Formula  Symmetry  Method  Result
Ba2 Cu2 Se1 Te2  No. 12  DFT (PBEsol)  conventional cell volume 445.0 Å³; number of formula units Z 2; volume per atom 31.78 Å³
Al3 As2 Ga2 P3  No. 44  DFT (PBEsol)  conventional cell volume (20 atoms) 425.1 Å³; volume per atom 21.25 Å³
Cs1 Mo1 O7 Re1  No. 9  r2SCAN+U+rVV10  conventional cell volume (Z = 4) 623.2 Å³
B1 In1 P2  No. 115  DFT (PBEsol)  conventional cell volume (4 atoms) 70.09 Å³
Co1 Ru1  No. 51  r2SCAN meta-GGA  conventional cell volume 48.52 Å³; number of formula units Z 2
C12H12Br2HgN2  No. 2  r2SCAN+rVV10  conventional cell volume (Z = 2) 656.6 Å³; volume per atom 11.32 Å³
BeCu2GeSe4  I-42m  SOGGA  conventional cell volume (16 atoms) 316.0 Å³
Co1 Rh1  No. 166  DFT (PBEsol)  conventional cell volume (hexagonal axes, 6 atoms) 73.78 Å³
double perovskite Cs2NaBiBr6  -  r2SCAN meta-GGA  conventional cell volume 1507 Å³; number of formula units Z 4
Hf1 N1 Ni2  No. 13  r2SCAN meta-GGA  conventional cell volume 723.2 Å³; number of formula units Z 16
Bi1 Nb1 O6 Pb2  No. 123  PET-OMat-S (machine-learned potential)  conventional cell volume (Z = 1) 157.5 Å³; volume per atom 15.75 Å³
strontium zincate  No. 62  rigid-ion Morse (force field)  conventional cell volume (Z = 4) 222.8 Å³
Fe3 Ni2  No. 53  EAM (force field)  conventional cell volume (10 atoms) 116.7 Å³
trigonal LN  -  HSE06 hybrid DFT  conventional cell volume (hexagonal axes) 315.9 Å³; number of atoms in the cell 30
Hg1 Mn1 S2  No. 12  r2SCAN meta-GGA  conventional cell volume (Z = 2) 174.2 Å³
BaCaSn2O6  P4/mmm  DFT (PBEsol)  conventional cell volume 135.7 Å³; number of formula units Z 1; volume per atom 13.57 Å³